First-principles data

When the magnesium zinc oxide MgZn5O6 (Cm) is calculated with r²SCAN, the conventional cell volume (24 atoms) is 283.0 Å³ and the volume per atom is 11.79 Å³.
When In3AsSb2 (P3m1) is calculated with DFT-LDA, the conventional cell volume is 190.1 Å³ and the number of formula units Z is 1.
We ran GGA-PBEsol on L12 CrPd3 (Pm-3m) and found that its unit cell volume (Z = 1) is 56.82 Å³ and its volume per atom is 14.21 Å³.
When epsilon-Ag3Sn is calculated with PET-MAD-S 1.6 (machine-learned potential), the unit-cell volume (Z = 2) is 150.9 Å³.